Simulation summary

crystal	symmetry	case	measured	theory	result
Ba2SrSb2	P3m1	-	-	PBEsol, harmonic	ratio of the lowest phonon gap's upper edge to its lower (1 if there is no gap) by PBEsol 1; zero-point energy by PBEsol 15.0 meV per atom; vibrational entropy at 298 K by PBEsol 253.5 J/(mol K)
ordered In0.5Al0.5As0.5Sb0.5	P3m1	-	-	PET-OMAD-S (machine-learned potential)	lowest optical phonon at the zone centre (negative if imaginary) 43.13 cm⁻¹; mean linear thermal expansion coefficient at 300 K 5.994 10⁻⁶/K; thermal expansion coefficient across the c axis at 300 K 6.179 10⁻⁶/K; thermal expansion coefficient along the c axis at 300 K 5.623 10⁻⁶/K; mean Grüneisen parameter at 300 K 0.688; heat capacity at constant pressure at 300 K 46.74 J/(mol K)
La3ScO	Pm-3m	-	-	PET-OMat, quasi-harmonic to first order, at constant pressure, on a structure that the potential relaxed and DFT didn't	heat capacity at constant pressure at 300 K by a learned potential 121.0 J/(mol K)
Zr5Ir3H	P63/mcm	-	-	PBEsol, quasi-harmonic to first order, at constant pressure, with the electrons' part, if any	heat capacity at constant pressure at 300 K by PBEsol 212.4 J/(mol K)
Heusler LiIrGa2	-	at a pressure of 3 GPa	-	PET-OMAD-S (machine-learned potential)	lowest optical phonon at the zone centre (negative if imaginary) 155.3 cm⁻¹; mean linear thermal expansion coefficient at 300 K 12.42 10⁻⁶/K; mean Grüneisen parameter at 300 K 1.865; heat capacity at constant pressure at 300 K 92.64 J/(mol K); entropy at 298.15 K 127.28 J/(mol K)
ordered Na0.25Li0.75F	R-3m	-	-	PBEsol, harmonic	ratio of the lowest phonon gap's upper edge to its lower (1 if there is no gap) by PBEsol 1; zero-point energy by PBEsol 53.0 meV per atom; vibrational entropy at 298 K by PBEsol 41.4 J/(mol K); harmonic heat capacity at 298 K by PBEsol 42.2 J/(mol K)
B2 AuMg	Pm-3m	-	heat capacity 49.8 J/(mol K) (290 to 373 K, mean over 17-100 C)	DFT (PBEsol)	mean linear thermal expansion coefficient at 300 K 18.85 10⁻⁶/K; mean Grüneisen parameter at 300 K 2.327; heat capacity at constant pressure at 300 K 49.42 J/(mol K); entropy at 298.15 K 81.40 J/(mol K)
claudetite (As2O3)	P21/c	-	standard entropy 234.3 J/(mol K) for As4O6 (monoclinic, 298.15 K)	r2SCAN+rVV10, harmonic	ratio of the lowest phonon gap's upper edge to its lower (1 if there is no gap) by r2SCAN 1.08; zero-point energy by r2SCAN 66.1 meV per atom; vibrational entropy at 298 K by r2SCAN 113.0 J/(mol K)
M-fergusonite SmNbO4	-	-	-	r2SCAN, harmonic, at constant volume	harmonic heat capacity at 298 K by r2SCAN 114.6 J/(mol K)
AlB3As4	P-43m	-	-	PET-OMAD-S (machine-learned potential)	mean linear thermal expansion coefficient at 300 K 4.184 10⁻⁶/K; mean Grüneisen parameter at 300 K 0.678; heat capacity at constant pressure at 300 K 154.08 J/(mol K); entropy at 298.15 K 160.24 J/(mol K)
VIr3	Pm-3m	-	-	PET-OMAD-S (machine-learned potential)	mean linear thermal expansion coefficient at 300 K 7.210 10⁻⁶/K; mean Grüneisen parameter at 300 K 2.430; heat capacity at constant pressure at 300 K 96.08 J/(mol K); entropy at 298.15 K 131.36 J/(mol K)
Ba2MgS2F2	I-4m2	-	-	PBEsol, harmonic	ratio of the lowest phonon gap's upper edge to its lower (1 if there is no gap) by PBEsol 1; zero-point energy by PBEsol 33.2 meV per atom; vibrational entropy at 298 K by PBEsol 229.6 J/(mol K); harmonic heat capacity at 298 K by PBEsol 162.4 J/(mol K)